Calculated properties

Sc4RhZn3 in P4/mmm, no. 123 was studied in DFT-r2SCAN, where its volume of the unit cell equals 143.8 Å³ and its number of formula units Z equals 1.
Within DFT-PBEsol, FeSi-type MnSi is found to have a volume of the unit cell of 89.43 Å³ and a number of atoms in the cell of 8.
Ag6O(SeO3)2 in R-3m was studied in DFT-HSE06, where its volume of the unit cell (hexagonal axes, Z = 3) equals 733.9 Å³.
Ba3Ga2ZrO8 in P-3m1, no. 164 was studied in DFT-r2SCAN, where its unit cell volume equals 219.8 Å³, its number of formula units Z equals 1 and its volume per atom equals 15.70 Å³.